{"formula": "tetragonal YCuIn2", "sg": "I4/mmm", "xc": "r2SCAN+rVV10, with independent particles", "k (film, λ = 193 nm)": 2.13, "optical constant n of the film at a wavelength of 193 nm": 0.97, "film thickness required to reach an optical density of 3 at 193 nm [nm]": 53}